First-principles data

formula & symmetry & theory & states at the Fermi level [per eV per atom] \\
\hline
Zr$_6$CoSb$_2$ & P$\bar{6}$2m, #189 & r2SCAN & 0.66 \\